Calculations on SrMgSnP2O8 [P-1] with r2SCAN yield a nearest neighbours (P–O) of 1.51 Å, a nearest neighbours (Mg–O) of 1.92 Å, a nearest neighbours (Sn–O) of 2.09 Å and a nearest neighbours (Sr–O) of 2.50 Å.

With r2SCAN, we obtain for Rb2NaMgF6 [Fm-3m] a reflectance (450 nm) of 2 %, a reflectance (550 nm) of 1 %, a reflectance (633 nm) of 0.0 % and a reflectance (650 nm) of 0.0 %.

Calculations on Cd2Ag2ScLaP4 [P3m1] (1/1 superlattice) with PBEsol yield a formation energy of -0.62 eV/atom.

Calculations on intermetallic PdPtGa [Pnma] with r2SCAN yield a field gradient Vzz (Pd) of -3.56 ×10²¹ V/m², a field gradient's asymmetry (Pd) of 0.60, a quadrupole coupling size (Pd) of 56.9 MHz, a highest NQR line (Pd) of 16.1 MHz, a field gradient Vzz (Ga) of 5.80 ×10²¹ V/m² and a field gradient's asymmetry (Ga) of 0.38.

Calculations on KTlMnF6 (potassium thallium manganese fluoride) [P-31c] with r²SCAN+U yield an electron mass (in the ab plane) of 0.84 m_e and an electron mass (along c) of 1.2 m_e.

With HSE06 + spin-orbit coupling, we obtain for holes in Mg4HgS5 [R3m] a highest power factor over relaxation time (300 K) of 7.3 ×10¹⁰ W/(m K² s), a highest power factor over relaxation time (600 K) of 14 ×10¹⁰ W/(m K² s) and a highest power factor over relaxation time (900 K) of 19 ×10¹⁰ W/(m K² s).

Calculations on intermetallic Fr2PtBi2 [Cmcm] with r²SCAN+rVV10 yield a mean Bader basin volume (Fr) of 45.0 Å³, a mean Bader basin volume (Pt) of 28.2 Å³ and a mean Bader basin volume (Bi) of 45.0 Å³.

Calculations on a Mn atom occupying a Ti site in a-Ti–O (33.3 at.% Ti and 66.7 at.% O) with HSE06 (remark: this method failed its lab check; a learned potential made the glass) yield a standard deviation over sites of the transition level above valence band (0/-1) of 0.23 eV and a standard deviation over sites of the transition level above valence band (-1/-2) of 0.40 eV.